[r2SCANh] tetragonal KN3 (space group I4/mcm): electronic permittivity = 2.44; vs observed: electronic permittivity = 2.3